DFT results

VPt₄S₃Se₇ (space group P3m1) | rev-vdW-DF2 (remark: another spin order may be lower) | net magnetic moment 1.25 μB per formula unit
Ta7V3O20 (space group Cmmm) | r²SCAN | net magnetic moment 0.00 μB per formula unit
Pb2CoVO6 (space group Pmm2) | PBEsol (remark: another spin order may be lower) | net magnetic moment 4.0 μB per formula unit
Sr₃RuFe₂Se₉ (space group P3̄m1) | SCAN+rVV10 (remark: another spin order may be lower) | net magnetic moment 10.31 μB per formula unit
Ba₂TaN₃ (space group C2/c) | r²SCAN | net magnetic moment 0.00 μB per formula unit
Y₂Sc (space group I4/mmm) | r²SCAN | net magnetic moment 0.67 μB per formula unit
FeCoNi (space group Imm2) | LDA (remark: doubtful) | net magnetic moment 3.98 μB per formula unit
Sn₄TeSe₃ (space group Pm) | vdW-DF-cx | net magnetic moment 0.00 μB per formula unit
Au8Ga (space group Immm) | r²SCAN | net magnetic moment 0.00 μB per formula unit
BaSrNi₄O₈ (space group Pmmn) | r²SCAN (remark: another spin order may be lower) | net magnetic moment 4.00 μB per formula unit
SrCo₂As₂ (space group I4/mmm) | PBEsol (remark: other calculations of this phase find no net moment) | net magnetic moment 0.88 μB per formula unit
Ti7TcO16 (space group P21/m) | r²SCAN | net magnetic moment 0.00 μB per formula unit
AgAl₃P₂Te₂ (space group P4̄m2) | r2SCAN+rVV10 | net magnetic moment 0.00 μB per formula unit
YBi₇Ti₁₆O₄₄ (space group P1) | r2SCANh | net magnetic moment 0.00 μB per formula unit
Ca2AgUS5 (space group Cmc21) | r²SCAN | net magnetic moment 0.00 μB per formula unit
Gd₂Ir₃Si (space group R3̄m) | r²SCAN | net magnetic moment 14.25 μB per formula unit
FeScO2(OH)2 (space group Cc) | r2SCAN+U | net magnetic moment 0.00 μB per formula unit
Sr₅Br₈Cl₂ (space group P4/n) | r2SCAN+rVV10 | net magnetic moment 0.00 μB per formula unit
Mn₅SiB₂ (space group I4/mcm) | r²SCAN | net magnetic moment 9.7 μB per formula unit
V₂Mo₂SeTe₇ (space group P3m1) | LDA (remark: another spin order may be lower) | net magnetic moment 1.47 μB per formula unit
CoRh₄ (space group I4/m) | HSE12s (remark: another spin order may be lower) | net magnetic moment 6.04 μB per formula unit
RbAuPo (space group Pmma) | r2SCAN+rVV10 | net magnetic moment 0.00 μB per formula unit
Cs₃Bi₂CuS₅ (space group R3m) | r2SCANh | net magnetic moment 0.00 μB per formula unit
Na2OsTaO6 (space group P21/c) | r²SCAN | net magnetic moment 0.00 μB per formula unit
NaMoO3F (space group Pnma) | HSE06 | net magnetic moment 0.00 μB per formula unit
MgBeF₄ (space group I4₁/a) | r²SCAN | net magnetic moment 0.00 μB per formula unit
Sc₂MnAg (space group P4/mmm) | PBEsol | net magnetic moment 0.94 μB per formula unit
DyZrHg₂ (space group Fm3̄m) | r²SCAN (remark: 4f moments left out; the magnetic order is undecided) | net magnetic moment 1.1 μB per formula unit
PbZn₆In₈Se₂₀ (space group I4̄) | r2SCAN+rVV10 | net magnetic moment 0.00 μB per formula unit
Lu₄CON₂ (space group R3̄m) | r²SCAN (remark: the magnetic order is undecided) | net magnetic moment 0.00 μB per formula unit
D022 VPd₃ | PBEsol+SOC | net magnetic moment 0.49 μB per formula unit
SrZn (space group P6₃/mmc) | r2SCAN+rVV10 | net magnetic moment 0.1 μB per formula unit